We ran r²SCAN on Ca2PdAl3 in R-3m and found that its field gradient Vzz (Ca) is 0.13 ×10²¹ V/m², its field gradient's asymmetry (Ca) is 0.00, its quadrupole coupling size (Ca) is 0.127 MHz, its highest NQR line (Ca) is 0.027 MHz, its field gradient Vzz (Pd) is -0.16 ×10²¹ V/m² and its field gradient's asymmetry (Pd) is 0.00. When YRh5 in P6/mmm is calculated with r²SCAN, the field gradient Vzz (Y) is 7.34 ×10²¹ V/m² and the field gradient's asymmetry (Y) is 0.00. When Ga4GeS4 in Pa-3 is calculated with r²SCAN, the field gradient Vzz (Ge) is -1.43 ×10²¹ V/m², the field gradient's asymmetry (Ge) is 0.00, the quadrupole coupling size (Ge) is 6.76 MHz and the highest NQR line (Ge) is 1.13 MHz. When CaRhPtGa2 in I-4m2 is calculated with r²SCAN, the field gradient Vzz (Ca) is -2.46 ×10²¹ V/m², the field gradient's asymmetry (Ca) is 0.00, the quadrupole coupling size (Ca) is 2.43 MHz, the highest NQR line (Ca) is 0.520 MHz and the field gradient's asymmetry (Rh) is 0.00. We ran r²SCAN on Cs2PtF6 in Fm-3m and found that its field gradient Vzz (Cs) is 0.00 ×10²¹ V/m², its field gradient Vzz (Pt) is 0.00 ×10²¹ V/m², its field gradient Vzz (F) is 20.9 ×10²¹ V/m² and its field gradient's asymmetry (F) is 0.00. We ran r²SCAN on Y2PdSi2 in C2/m and found that its field gradient Vzz (Pd) is 5.77 ×10²¹ V/m², its field gradient's asymmetry (Pd) is 0.00, its quadrupole coupling size (Pd) is 92.1 MHz and its highest NQR line (Pd) is 27.6 MHz. We ran r²SCAN on SrSc2MgAu4 in R-3m and found that its field gradient Vzz (Sr) is -2.84 ×10²¹ V/m², its field gradient's asymmetry (Sr) is 0.00, its quadrupole coupling size (Sr) is 21.0 MHz, its highest NQR line (Sr) is 3.49 MHz, its field gradient Vzz (Sc) is 3.64 ×10²¹ V/m² and its field gradient's asymmetry (Sc) is 0.00. We ran r²SCAN on SrPtAl11 in C2/m and found that its field gradient Vzz (Sr) is -1.57 ×10²¹ V/m², its field gradient's asymmetry (Sr) is 0.71, its quadrupole coupling size (Sr) is 11.6 MHz and its highest NQR line (Sr) is 1.84 MHz. When SrRh6Se8 in R-3 is calculated with r²SCAN, the field gradient Vzz (Sr) is -5.39 ×10²¹ V/m², the field gradient's asymmetry (Sr) is 0.00, the quadrupole coupling size (Sr) is 39.7 MHz, the highest NQR line (Sr) is 6.62 MHz, the field gradient Vzz (Rh) is -2.43 ×10²¹ V/m² and the field gradient's asymmetry (Rh) is 0.63. When ZnGa6Al in C2/m is calculated with r²SCAN, the field gradient Vzz (Zn) is 3.93 ×10²¹ V/m², the field gradient's asymmetry (Zn) is 0.22, the quadrupole coupling size (Zn) is 11.6 MHz, the highest NQR line (Zn) is 3.45 MHz, the field gradient Vzz (Al) is 1.86 ×10²¹ V/m² and the field gradient's asymmetry (Al) is 0.55. We ran r2SCAN+rVV10 on C14H14N4O3S in P21 and found that its field gradient Vzz (S) is 20.3 ×10²¹ V/m², its field gradient's asymmetry (S) is 0.88, its quadrupole coupling size (S) is 34.1 MHz and its highest NQR line (S) is 19.1 MHz. When (NH4)2TiF5 in Pnma is calculated with r2SCAN+U+rVV10, the field gradient Vzz (Ti) is -3.92 ×10²¹ V/m², the field gradient's asymmetry (Ti) is 0.47, the quadrupole coupling size (Ti) is 23.4 MHz and the highest NQR line (Ti) is 4.91 MHz. When Ba2Sr5Au4 in C2/m is calculated with r²SCAN, the field gradient Vzz (Ba) is 2.21 ×10²¹ V/m², the quadrupole coupling size (Ba) is 12.6 MHz and the highest NQR line (Ba) is 6.34 MHz. We ran r²SCAN on LaCeZn2As2O2 in P4mm and found that its field gradient Vzz (La) is 7.95 ×10²¹ V/m², its field gradient's asymmetry (La) is 0.00, its quadrupole coupling size (La) is 39.6 MHz, its highest NQR line (La) is 8.49 MHz, its field gradient Vzz (Zn) is -0.79 ×10²¹ V/m² and its field gradient's asymmetry (Zn) is 0.68. When CuGaAl2 in P4/mmm is calculated with r²SCAN, the field gradient Vzz (Cu) is 0.14 ×10²¹ V/m², the field gradient's asymmetry (Cu) is 0.00, the quadrupole coupling size (Cu) is 0.726 MHz, the highest NQR line (Cu) is 0.363 MHz, the field gradient Vzz (Al) is 0.55 ×10²¹ V/m² and the field gradient's asymmetry (Al) is 0.00. We ran r²SCAN on LaPtInGa2 in P4/nmm and found that its field gradient Vzz (La) is 8.37 ×10²¹ V/m², its field gradient's asymmetry (La) is 0.00, its quadrupole coupling size (La) is 41.7 MHz, its highest NQR line (La) is 8.94 MHz, its field gradient Vzz (In) is -9.99 ×10²¹ V/m² and its field gradient's asymmetry (In) is 0.00. When RbKNbCl6 in P-31c is calculated with r2SCAN+rVV10, the field gradient Vzz (Cl) is 8.77 ×10²¹ V/m², the field gradient's asymmetry (Cl) is 0.50, the quadrupole coupling size (Cl) is 17.3 MHz and the highest NQR line (Cl) is 9.02 MHz. We ran r²SCAN on Ba4LaPd3O12 in C2/m and found that its field gradient Vzz (La) is -5.73 ×10²¹ V/m², its field gradient's asymmetry (La) is 0.18, its quadrupole coupling size (La) is 28.5 MHz and its highest NQR line (La) is 6.09 MHz. When β-Na2ThF6 is calculated with r²SCAN, the field gradient Vzz (Na) is 0.83 ×10²¹ V/m², the field gradient's asymmetry (Na) is 0.00, the quadrupole coupling size (Na) is 2.08 MHz, the highest NQR line (Na) is 1.04 MHz, the field gradient Vzz (Th) is -1.43 ×10²¹ V/m² and the field gradient's asymmetry (Th) is 0.00. When CuNi3Sn2S8 in Imm2 is calculated with r²SCAN, the field gradient Vzz (Cu) is 1.68 ×10²¹ V/m², the field gradient's asymmetry (Cu) is 0.69, the quadrupole coupling size (Cu) is 8.95 MHz, the highest NQR line (Cu) is 4.82 MHz, the field gradient Vzz (Sn) is -3.85 ×10²¹ V/m² and the field gradient's asymmetry (Sn) is 0.03. We ran r²SCAN on Sr3HoRhO6 in R-3c and found that its field gradient Vzz (Sr) is 4.43 ×10²¹ V/m², its field gradient's asymmetry (Sr) is 0.37, its quadrupole coupling size (Sr) is 32.7 MHz, its highest NQR line (Sr) is 5.38 MHz, its field gradient Vzz (Rh) is 3.11 ×10²¹ V/m² and its field gradient's asymmetry (Rh) is 0.00. When Hf3RuCu2 in P4/mmm is calculated with r²SCAN, the field gradient Vzz (Ru) is -0.74 ×10²¹ V/m², the field gradient's asymmetry (Ru) is 0.00, the quadrupole coupling size (Ru) is 8.26 MHz, the highest NQR line (Ru) is 2.48 MHz, the field gradient Vzz (Cu) is 1.20 ×10²¹ V/m² and the field gradient's asymmetry (Cu) is 0.00. When BaCa2Ge4 in Immm is calculated with r²SCAN, the field gradient Vzz (Ba) is -4.72 ×10²¹ V/m², the field gradient's asymmetry (Ba) is 0.33, the quadrupole coupling size (Ba) is 26.9 MHz, the highest NQR line (Ba) is 13.7 MHz, the field gradient Vzz (Ca) is -0.22 ×10²¹ V/m² and the field gradient's asymmetry (Ca) is 0.98. When ZrNi6Al6 in Immm is calculated with r²SCAN, the field gradient Vzz (Zr) is -4.36 ×10²¹ V/m², the field gradient's asymmetry (Zr) is 0.11, the quadrupole coupling size (Zr) is 18.6 MHz and the highest NQR line (Zr) is 5.56 MHz. When LaCu3S3 in R-3 is calculated with r²SCAN, the field gradient Vzz (La) is -3.84 ×10²¹ V/m², the field gradient's asymmetry (La) is 0.00, the quadrupole coupling size (La) is 19.1 MHz, the highest NQR line (La) is 4.10 MHz, the field gradient Vzz (Cu) is 1.83 ×10²¹ V/m² and the field gradient's asymmetry (Cu) is 0.12. We ran r²SCAN on Sr2GaRhO5 in Cmc21 and found that its field gradient Vzz (Ga) is 6.37 ×10²¹ V/m², its field gradient's asymmetry (Ga) is 0.91, its quadrupole coupling size (Ga) is 26.3 MHz, its highest NQR line (Ga) is 14.9 MHz, its field gradient Vzz (Rh) is -2.50 ×10²¹ V/m² and its field gradient's asymmetry (Rh) is 0.42. When Pd8GaAl2 in C2/m is calculated with r²SCAN, the field gradient Vzz (Ga) is -5.16 ×10²¹ V/m², the field gradient's asymmetry (Ga) is 0.03, the quadrupole coupling size (Ga) is 21.3 MHz, the highest NQR line (Ga) is 10.7 MHz, the field gradient Vzz (Al) is -1.17 ×10²¹ V/m² and the field gradient's asymmetry (Al) is 0.81. We ran r2SCAN+rVV10 on SrCaCuSe3 in Cmcm and found that its field gradient Vzz (Sr) is -2.87 ×10²¹ V/m², its field gradient's asymmetry (Sr) is 0.12, its quadrupole coupling size (Sr) is 21.2 MHz, its highest NQR line (Sr) is 3.52 MHz, its field gradient Vzz (Ca) is -0.43 ×10²¹ V/m² and its field gradient's asymmetry (Ca) is 0.59. When YGaGe in I41md is calculated with r²SCAN, the field gradient Vzz (Ge) is -5.24 ×10²¹ V/m², the field gradient's asymmetry (Ge) is 0.37, the quadrupole coupling size (Ge) is 24.8 MHz and the highest NQR line (Ge) is 4.09 MHz. We ran r²SCAN on MgNbIr2 in P4/mmm and found that its field gradient Vzz (Mg) is -0.15 ×10²¹ V/m², its field gradient's asymmetry (Mg) is 0.00, its quadrupole coupling size (Mg) is 0.722 MHz, its highest NQR line (Mg) is 0.217 MHz, its field gradient Vzz (Nb) is -0.93 ×10²¹ V/m² and its field gradient's asymmetry (Nb) is 0.00. When Li2AgSiF8 in Cmmm is calculated with r²SCAN, the field gradient Vzz (Si) is -1.48 ×10²¹ V/m² and the field gradient's asymmetry (Si) is 0.03. When Li2PbCeBr8 in P-1 is calculated with r2SCAN+rVV10, the field gradient Vzz (Ce) is 7.93 ×10²¹ V/m² and the field gradient's asymmetry (Ce) is 0.50.